Simulation summary

With DFT (r2SCAN), we obtain for YNiSi [Pnma] an rms Fermi velocity √⟨v_F²⟩ of 0.38 ×10⁶ m/s, an ω_log of 17 meV, an Allen–Dynes root-mean-square phonon frequency ω2 of 20 meV, a λ⟨(ħω)²⟩ of 190 meV², a phonon energy at which the cumulative electron-phonon coupling λ(ω) reaches half its total of 16 meV and an energy of the highest-frequency phonon mode of 42 meV.
With DFT (r2SCAN), we obtain for NbV2C2 [R-3m] an rms Fermi velocity √⟨v_F²⟩ of 0.44 ×10⁶ m/s, an ω_log of 34 meV, an Allen–Dynes root-mean-square phonon frequency ω2 of 46 meV, a λ⟨(ħω)²⟩ of 820 meV², a phonon energy at which the cumulative electron-phonon coupling λ(ω) reaches half its total of 30 meV and an energy of the highest-frequency phonon mode of 86 meV.
With DFT (r2SCAN), we obtain for Nb4Co4Si7 [I4/mmm] an rms Fermi velocity √⟨v_F²⟩ of 0.24 ×10⁶ m/s, an ω_log of 26 meV, an Allen–Dynes root-mean-square phonon frequency ω2 of 29 meV, a λ⟨(ħω)²⟩ of 300 meV², a phonon energy at which the cumulative electron-phonon coupling λ(ω) reaches half its total of 23 meV and an energy of the highest-frequency phonon mode of 58 meV.
With PBEsol + spin-orbit coupling, we obtain for β-wolfram an rms Fermi velocity √⟨v_F²⟩ of 0.45 ×10⁶ m/s, a DOS at EF summed over both spin channels of 0.34 per eV per atom, an EPC constant λ of 0.27, a transport electron-phonon coupling constant of 0.27, a phonon energy ħω where cumulative λtr(ω) reaches λtr/2 of 17 meV and an energy below which phonons contribute half of the electrical resistivity at 77 K of 17 meV. When W (Im-3m) is measured, the electron–phonon coupling constant is 0.28 (by McMillan's formula).
With DFT (r2SCAN), we obtain for BaZnGa6 [P4/mmm] an rms Fermi velocity √⟨v_F²⟩ of 0.96 ×10⁶ m/s, an ω_log of 11 meV, an Allen–Dynes root-mean-square phonon frequency ω2 of 14 meV, a λ⟨(ħω)²⟩ of 96 meV², a phonon energy at which the cumulative electron-phonon coupling λ(ω) reaches half its total of 11 meV and an energy of the highest-frequency phonon mode of 27 meV.